Simulation summary

derived from HSE06, and from the study of self-trapping (r²SCAN, with the carrier's self-interaction removed), with any spin-orbit correction gives dolomite-type SrSn(BO3)2 (space group R-3, No. 148) a computed band gap (including any spin-orbit correction) minus the self-trapped electron level depth of 3.42 eV.
r²SCAN+rVV10 with HSE06 band edges predicts that a film of PbClF(001) (P4/nmm) on BiOI(001) (P4/nmm), fit 2 has a barrier height for holes going from PbClF to BiOI of -1.24 eV and a barrier height for electrons going from BiOI to PbClF of 1.04 eV.
r2SCAN meta-GGA predicts that intermetallic SrYAu2Ga4 (space group Amm2, No. 38) has a DOS at the Fermi level (SOC included) of 0.22 per eV per atom.
r2SCAN meta-GGA predicts that intermetallic LaZnAl (space group Ima2, No. 46) has a D(E) averaged from about 0.2 eV below to about 0.2 eV above EF of 0.365 states/eV per atom, a polarization-averaged intraband plasma energy of 2.017 eV and an orientation-averaged ρλ product of 45.70 10⁻¹⁶ Ω m².
r²SCAN+U gives rutile vanadium dioxide (space group P42/mnm, No. 136) a first moment of the normalized vanadium partial phonon density of states of 282 cm^-1 and a first moment of the normalized oxygen partial phonon density of states of 434 cm^-1.
r²SCAN+rVV10 gives the lithium lead bromide Li2Pb3Br8 (space group C2/m, No. 12) an effective electron mass in the b direction of 0.38 mₑ, an electron effective mass me* at 2° from c of 0.49 mₑ and an effective mass of conduction electrons along a direction inclined 2° to the reciprocal lattice vector a* of 3.0 mₑ.
PET-OMat-S (machine-learned potential) gives intermetallic Sc2Ir11AuIn2 (space group I4/mmm, No. 139) an average volume per atom of 15.8 Å3/atom.
r2SCAN meta-GGA gives AlSbO4 (aluminum antimonate) (space group P2/c, No. 13) (remark: without LO-TO splitting) a top zone-centre optical mode of 807 cm^-1.
r2SCAN meta-GGA gives LiAlCl4 (lithium tetrachloroaluminate) (space group P21/c, No. 14) a phonon contribution to the Helmholtz free energy (T = 50 K) of 38 meV per atom, a phonon contribution to the Helmholtz free energy (T = 100 K) of 33 meV per atom, a phonon contribution to the Helmholtz free energy (T = 200 K) of 13 meV per atom, a phonon contribution to the Helmholtz free energy (T = 298 K) of -17 meV per atom, a phonon contribution to the Helmholtz free energy (T = 600 K) of -151 meV per atom and a phonon contribution to the Helmholtz free energy (T = 1000 K) of -386 meV per atom.
HSE06 hybrid DFT predicts that a zirconium-on-lutetium substitution in barium lutetium oxide BaLu2O4 (space group Pnma, No. 62) (site 4c at 0.08 0.25 0.89) (remark: further charges may be stable) has a donor level (0/+1) above Ev of 4.69 eV and a donor level (0/+1) below Ec of 0.03 eV.
Boltzmann transport in two models of scattering (r²SCAN's bands fitted to HSE06's, with spin-orbit coupling) gives Ge1 Pb1 Sn2 Te4 (space group Cm, No. 8) (temperature: 600, bands: hse06, doping: 19) a two-signed thermopower at 600 K of 0.0 uV/K.
r2SCAN meta-GGA predicts that the (100) surface of Ni2CuSn (space group Fm-3m) (ending in 2 Ni over CuSn) has an electron work function of 4.57 eV.
r²SCAN-L gives intermetallic Ru2Al3 (space group I4/mmm, No. 139) (-1.5% uniaxial strain along [100]) a total energy per atom referenced to zero strain of 2.825 meV per atom and a tension-positive uniaxial stress of -4.207 GPa.
PBEsol+DMFT predicts that Rh3Sb (space group I4/mmm) has a largest long-lived d-shell local moment in the paramagnetic state of 0.262 μ_B, a max. instantaneous d moment of 1.240 μ_B and a mass enhancement m*/m of 1.279.
r2SCAN meta-GGA gives intermetallic NbMnCoPt (space group Pmmm, No. 47) an optical absorption per unit volume of a small spherical particle in water between 400 and 700 nm of 8.0 μm²/μm³ and an optical absorption per unit volume of a small spherical particle in water between 700 and 1350 nm of 2.8 μm²/μm³.
r2SCAN meta-GGA predicts that the hafnium titanium nitride Hf4TiN4 (space group I4/m, No. 87) has a magnetic moment per atom of 0.04 μB per atom.